DFT results

At the PBEsol level, Sn-site Ga (Ga_Sn) in SnLiKN₂ (space group P4̄m2, No. 115) (1 in 6) shows a M_tot per cell of 0.999 μ_B and a largest single-site spin moment (m_max) of 0.117 μ_B.
According to LDA, CdTe (+1% biaxial strain in the (001) plane) has a lowest optical-branch frequency at the BZ center (negative for an imaginary mode) of 145.5 cm⁻¹.